Simulation summary

Tm<sub>5</sub>Tl<sub>3</sub> (space group P6<sub>3</sub>/mcm) was studied in r2SCAN, where its states at Fermi level with spin-orbit coupling equals 1.00 per eV per atom.
Zr<sub>4</sub>TaAl<sub>3</sub> (space group I4/mcm) was studied in r2SCAN, where its states at Fermi level with spin-orbit coupling equals 0.60 per eV per atom and its cohesive energy with spin-orbit coupling equals 5.49 eV/atom.
Within r2SCAN, Ta<sub>8</sub>Pd (space group I4/mmm) is found to have a states at Fermi level with spin-orbit coupling of 0.69 per eV per atom.
Ba<sub>4</sub>CuAu<sub>3</sub> (space group Pmm2) was studied in r2SCAN, where its states at Fermi level with spin-orbit coupling equals 0.74 per eV per atom.
Within r2SCAN, Ca<sub>2</sub>Pt<sub>3</sub>InGe<sub>4</sub> (space group P-4m2) is found to have a states at Fermi level with spin-orbit coupling of 0.37 per eV per atom.
Within r2SCAN+rVV10, CsYCu<sub>2</sub>Sb<sub>2</sub> (space group P-3m1) is found to have a states at Fermi level with spin-orbit coupling of 0.16 per eV per atom.
Within r2SCAN, CaMg<sub>9</sub>Au<sub>2</sub> (space group I4<sub>1</sub>/amd) is found to have a states at Fermi level with spin-orbit coupling of 0.44 per eV per atom.
Within r2SCAN, YbCoIn<sub>5</sub> (space group P4/mmm) is found to have a states at Fermi level with spin-orbit coupling of 0.50 per eV per atom.
Within r2SCAN+rVV10, Ba2CaPt4Sb3 (space group P-4m2) is found to have a states at Fermi level with spin-orbit coupling of 0.44 per eV per atom.
Co<sub>3</sub>IrAl<sub>4</sub> (space group P4/mmm) was studied in r2SCAN, where its states at Fermi level with spin-orbit coupling equals 0.23 per eV per atom and its cohesive energy with spin-orbit coupling equals 4.99 eV/atom.
Sr3Ni2PuO9 (space group P-3m1) was studied in r2SCAN+U, where its states at Fermi level with spin-orbit coupling equals 0.17 per eV per atom.
Within r2SCAN, L12 TaIr<sub>3</sub> (space group Pm-3m) is found to have a states at Fermi level with spin-orbit coupling of 0.29 per eV per atom and a cohesive energy with spin-orbit coupling of 7.42 eV/atom.
ordered PtGe<sub>0.5</sub>Si<sub>0.5</sub> (space group P2<sub>1</sub>/m) was studied in r2SCAN, where its states at Fermi level with spin-orbit coupling equals 0.24 per eV per atom.
Within r2SCAN, Y<sub>3</sub>Ir<sub>2</sub> (space group P-3m1) is found to have a states at Fermi level with spin-orbit coupling of 0.48 per eV per atom and a cohesive energy with spin-orbit coupling of 5.81 eV/atom.
Cu<sub>2</sub>SbF<sub>8</sub> (space group C2/m) was studied in r2SCAN+U, where its states at Fermi level with spin-orbit coupling equals 0.16 per eV per atom.
VWMo<sub>6</sub> (space group P4/mmm) was studied in r2SCAN, where its states at Fermi level with spin-orbit coupling equals 0.46 per eV per atom.